Formula  Symmetry  Functional  Result
Sc₄RuPt₂  R-3m, rhombohedral  r2SCAN meta-GGA  average partial charge on scandium by Bader partitioning 1.56 e; average partial charge on ruthenium by Bader partitioning -1.37 e; average partial charge on platinum by Bader partitioning -2.44 e
Bi₄SeS₂  R-3m, rhombohedral  r2SCAN+rVV10  average partial charge on bismuth by Bader partitioning 0.66 e; average partial charge on selenium by Bader partitioning -0.89 e; average partial charge on sulfur by Bader partitioning -0.87 e
Pd₄PtAg₅  P-1, triclinic  r2SCAN meta-GGA  average partial charge on palladium by Bader partitioning -0.10 e; average partial charge on platinum by Bader partitioning -0.33 e; average partial charge on silver by Bader partitioning 0.15 e
stannite Cu2HgSnSe4  I-42m  r2SCAN meta-GGA  average partial charge on copper by Bader partitioning 0.43 e; average partial charge on mercury by Bader partitioning 0.41 e; average partial charge on tin by Bader partitioning 1.20 e; average partial charge on selenium by Bader partitioning -0.62 e